First-principles data

| Compound | Symmetry | Case | Method | Bulk resistivity at room temperature [μΩ-cm] |
|---|---|---|---|---|
| NiCu7 | Fm-3m | - | GGA-PBEsol | 3 |
| RhPt$_3$ | Pmmm, No. 47 | - | GGA-PBEsol | 10 |
| LaMg$_2$Sb$_2$ | P$\bar{3}$m1, No. 164 | - | PBEsol with spin–orbit coupling | 48 |
| YAuSi | P63mc | - | GGA-PBEsol | 102 |
| Pt$_2$CdAl | P4/mmm, No. 123 | at the lattice parameters of Pt$_2$CdZn | r²SCAN | 6 |
| titanium arsenide (TiAs) | P6$_3$/mmc, No. 194 | under uniaxial strain of +4.5% in the [11$\bar{2}$0] direction, other dimensions fixed | r²SCAN | 46 |
| Ir$_2$ZrIn | I4/mmm, No. 139 | - | r²SCAN | 9 |
| RhPdZn$_2$ | P4/mmm, No. 123 | - | r²SCAN | 4 |